Crystal	Space group	Theory	Highest spin moment in any atom-centred sphere [μB]
SnMoV4	P4/mmm, No. 123	r2SCAN meta-GGA	1.67
U4FeGa12	Im-3m	r2SCAN meta-GGA	2.36
UCr2O6	P-31m, No. 162	r2SCAN+U	2.36
zinc-blende cobalt mononitride	-	r2SCAN meta-GGA	1.12
Ni2Fr3F7	I4/mmm, No. 139	r2SCAN+U	1.73
lithium molybdate(IV)	C2/m, No. 12	r2SCAN+U	1.01
Y6MnSi2S14	P3	r2SCAN meta-GGA	4.25
NbMnBiO5	P-1, No. 2	r2SCAN+U	4.19
RuEuBa2O6	C2/m, No. 12	r2SCAN meta-GGA	5.91
TiCuAu	I4mm	r2SCAN meta-GGA	0.58
WVCa2O6	I4/m, No. 87	r2SCAN+U	1.45
Fe2AcI8	Cm, No. 8	r2SCAN+U+rVV10	3.80